{"formula": "Au3TaTe4", "sg": "P-43m", "case": "temperature: 300", "xc": "GGA-PBEsol", "κ_lat,c (300 K, BTE, PBEsol) [W/(m·K)]": 2.23}